Calculated properties

PET-MAD, on a structure that it relaxed and DFT didn't gives the Pt2B (110) surface (No. 58) a C adsorption energy from a machine-learned potential (structure relaxed with the same potential) of 3.04 eV, an energy of adsorption of CH3 from a machine-learning force field (MLFF) at the MLFF-relaxed geometry of 0.00 eV and an adsorption energy difference E_ads(C) − E_ads(CH3) from MLIP relaxations of 3.04 eV.